Task: estimate the DFT-PBEsol result for MnSnNBi in #156 (remark: not the ground state).
Answer: volume of the conventional unit cell (4 atoms) 84.83 Å³

Task: estimate the DFT (r2SCAN) result for the scandium ruthenium boride ScRu₄B₄ in #142.
Answer: volume of the unit cell (Z = 8) 804.2 Å³

Q: What does LC-ωPBE give for the iridium gold fluoride IrAuF₆ in #148?
A: The unit cell volume (hexagonal axes) is 404.1 Å³ and the number of formula units Z is 3.

Q: What does DFT (r2SCAN) give for Ca4Ta2O9 in P-3c1?
A: The cell volume V is 403.5 Å³ and the number of atoms in the cell is 30.

Q: What does DFT (r2SCAN) give for intermetallic Ta₁₀Mo₂Ni₃ in #65?
A: The cell volume V (Z = 2) is 488.1 Å³.

Q: What does DFT (r2SCAN) give for the calcium palladium zinc germanide CaPdZnGe₂ in #119?
A: The unit cell volume (10 atoms) is 185.9 Å³ and the volume per atom is 18.59 Å³.

Q: What does PET-OMAD-S (machine-learned potential) give for NbRbI₄Cl₂ in #2?
A: The unit-cell volume is 282.8 Å³ and the number of atoms in the cell is 8.

Q: What does r2SCAN+U give for CrO in Pmmn?
A: The unit cell volume (Z = 2) is 46.88 Å³.

Q: What does PET-MAD-S 1.6 (machine-learned potential) give for Sn₂SrCs₂Se₂S₂ in #12?
A: The unit cell volume is 611.0 Å³ and the number of atoms in the cell is 18.

Task: estimate the SevenNet-0 (machine-learned potential) result for marcasite FeTe₂ in #58.
Answer: volume of the conventional unit cell 127.7 Å³ and number of atoms in the cell 6

Q: What does DFT-PBEsol give for intermetallic MgAg₃ in #59?
A: The unit-cell volume (8 atoms) is 135.5 Å³ and the volume per atom is 16.94 Å³.

Task: estimate the rigid-ion Morse (force field) result for Zn₂GeO₄ in #121 (remark: doubtful: it relaxed to a cell whose proportions differ from the given one's by over 8%).
Answer: unit cell volume (Z = 2) 182.9 Å³

Task: estimate the DFT (r2SCAN) result for Mg₇CdS₅Se₃ in #156.
Answer: unit cell volume 389.3 Å³ and number of formula units Z 1

Task: estimate the DFT-PBEsol result for K4I3F in Pm-3m.
Answer: volume of the unit cell (8 atoms) 314.7 Å³

Task: estimate the SevenNet-0 (machine-learned potential) result for AlScGaInSe₆ in #146.
Answer: unit cell volume (hexagonal axes) 709.9 Å³ and number of atoms in the cell 30

Q: What does MS0 give for intermetallic SrNi₂Zn₃ in #191?
A: The unit cell volume (6 atoms) is 97.72 Å³.

Q: What does DFT (r2SCAN) give for SrCsAsO₃ in #198?
A: The cell volume is 540.5 Å³ and the number of atoms in the cell is 24.

Task: estimate the HSE12s result for Ti3Co2Si3 in Cmcm.
Answer: unit cell volume (32 atoms) 420.1 Å³

Task: estimate the DFT (r2SCAN) result for the scandium sulfide Sc₂S₃ in #70.
Answer: unit cell volume 1708 Å³ and number of formula units Z 16

Task: estimate the optB88-vdW result for the gold vanadium oxide AuVO₃ in #8.
Answer: conventional cell volume (10 atoms) 158.8 Å³

Task: estimate the r2SCAN+U+rVV10 result for NaMnI4 in C2/m.
Answer: cell volume 417.5 Å³ and number of atoms in the cell 12

Task: estimate the r2SCAN+rVV10 result for In₂SiSe₅ in #58.
Answer: cell volume V (32 atoms) 917.4 Å³

Task: estimate the DFT (r2SCAN) result for D03 NiFe₃.
Answer: conventional cell volume 185.6 Å³, number of atoms in the cell 16 and volume per atom 11.60 Å³

Q: What does DFT (r2SCAN) give for the zirconium indium nitride Zr₆In₂N in #225?
A: The unit cell volume (Z = 4) is 730.5 Å³ and the volume per atom is 20.29 Å³.

Task: estimate the DFT-PBE result for the lithium tantalum oxide Li₃TaO₄ in #31.
Answer: unit cell volume 185.9 Å³ and number of formula units Z 2

Task: estimate the MACE-MPA-0+D3(BJ) (machine-learned potential) result for Mg2Zn3S4Te in R3m.
Answer: volume of the unit cell (hexagonal axes) 668.8 Å³ and number of formula units Z 3

Task: estimate the r2SCAN+rVV10 result for the zirconium aluminum silicide Zr₂AlSi in #38.
Answer: volume of the unit cell 149.4 Å³ and number of formula units Z 2

Q: What does DFT (r2SCAN) give for In₂MgGeO₆ in #146?
A: The volume of the unit cell (hexagonal axes, 30 atoms) is 330.0 Å³.

Task: estimate the PET-OMat-S (machine-learned potential) result for B2 PdAl in Pm-3m.
Answer: conventional cell volume 29.11 Å³ and number of formula units Z 1

Q: What does PET-OMat-S (machine-learned potential) give for the barium strontium rhenium oxide Ba₂SrRe₂O₈ in #166 (remark: not the ground state)?
A: The unit cell volume (hexagonal axes) is 678.3 Å³ and the number of formula units Z is 3.

Q: What does hybrid DFT (HSE06) give for the lithium copper scandium sulfide LiCuSc₂S₄ in #121?
A: The unit cell volume (Z = 2) is 351.2 Å³.

Q: What does DFT-PBEsol give for the potassium rubidium mercury phosphide K₃RbHgP₂ in #160?
A: The unit cell volume (hexagonal axes) is 755.9 Å³ and the number of atoms in the cell is 21.